Ca6Ag5Ga in Cmmm / r2SCAN / energy above hull 33 meV/atom / cohesive energy 2.79 eV/atom / states at Fermi level 0.65 per eV per atom / unenhanced Sommerfeld coefficient 18.4 mJ/(mol K²) / density 4.71 g/cm³